Calculated properties

CaGdPd₂As₂ (Pmn2₁, no. 31) (gap: HSE06) was studied in Meep, on r2SCAN, where its mask-induced best-focus difference between two pitches equals 6.0 nm and its dense-line contrast of the mask equals 97.0 %.